## monoclinic Cd2SnSe3S [Cm, no. 8]
PET-MAD-S 1.6 (machine-learned potential) results
unit-cell volume: 407.7 Å³
number of formula units Z: 2

## monoclinic Cu3Ag3Sn2Sb2 [Pm, no. 6]
LDA results
conventional cell volume: 185.3 Å³
number of formula units Z: 1
volume per atom: 18.53 Å³